Computed values

DFT-PBEsol gives iron disilicide (FeSi2) (No. 136) a unit cell volume (Z = 2) of 86.24 Å³.